DFT results

tetragonal Al8 La1 Mn4 (No. 139) by r2SCAN+DMFT at 600 K with a fixed double counting, paramagnetic, with an assumed rate for phonons -> DMFT-calculated specific electrical resistance at 600 K 132 μΩ·cm
Fe5Co4 (I4/mmm) by r2SCAN+DMFT at 600 K with a fixed double counting, paramagnetic, with an assumed rate for phonons -> DMFT-calculated specific electrical resistance at 600 K 68 μΩ·cm, thermoelectric power calculated within DMFT at 600 K -2.6 uV/K
monoclinic Cu7 Mn1 (No. 12) by r2SCAN+DMFT at 600 K with a fixed double counting, paramagnetic, with an assumed rate for phonons -> DMFT-calculated specific electrical resistance at 600 K 70 μΩ·cm, thermoelectric power calculated within DMFT at 600 K 17 uV/K